{"compound": "Sc3CO2", "space_group": "C2/m", "method": "r2SCAN", "formation energy [eV/atom]": -2.56}